DFT-r2SCAN gives TlHgGaF6 [P312] a calculated band gap of 3.02 eV. DFT-HSE06 predicts that K5Ge2Se5 [P-1] has a calculated band gap of 2.07 eV.